## Rh4In3Ga [P4/mmm]
DFT-r2SCAN results
E_f: -0.6 eV/atom

## Cu2 Ga2 S1 Te3 [No. 5]
r2SCAN+SOC results
remark: The undoped crystal's own electrons and holes change the coefficient by 10 μV/K or more up to 10¹⁸ per cm³ at 900 K, and the second set's often at heavier doping and lower temperature too. Those values hang on the gap, and on giving electrons and holes the same relaxation time. r2SCAN usually makes a gap too narrow. HSE06 gives these bands a gap of 1.36 eV
intrinsic carrier concentration n_i at T = 600 K: 1.2e+16 per cm³
intrinsic carrier concentration n_i at T = 900 K: 3.7e+17 per cm³

## RhAuCu4 [F-43m]
DFT-HSE06 results
ν (Hill average): 0.333
longitudinal wave speed c_L in a polycrystal: 4.435 km/s
v_t (polycrystal): 2.217 km/s
Debye temperature Θ_D from the average sound velocity: 314.6 K

## SrPtGeO5 [C2/c]
r2SCAN+SOC results
remark: The undoped crystal's own electrons and holes change the coefficient by 10 μV/K or more up to 10¹⁹ per cm³ at 600 K and up to 10²⁰ at 900 K, and the second set's often at heavier doping and lower temperature too. Those values, of which some even have their sign reversed, hang on the gap, and on giving electrons and holes the same relaxation time. r2SCAN usually makes a gap too narrow. HSE06 gives these bands a gap of 1.90 eV
S (undoped, 600 K): -148 μV/K
S (undoped, 900 K): -79 μV/K

## Y8MnFe4Sc3O24 [Cc]
DFT-HSE06 results
computed band gap E_g: 2.9 eV

## Fe3 Se2 [No. 63]
PBEsol+DMFT results
computed band gap E_g: 0.0 eV

## Ca2 In5 Ir3 [No. 36]
DFT-r2SCAN results
volume: 21 Å^3/atom

## Ge1 Mn1 O4 [No. 109]
r2SCAN+U results
slope of E_g versus pressure: 26.0 meV/GPa
computed band-gap deformation potential dE_g/d ln V: -6.41 eV
computed direct band gap deformation potential ∂E_g,dir/∂ln V: -6.13 eV
volume scaling exponent of the magnetic moment: 0.51
bulk modulus of elasticity: 247 GPa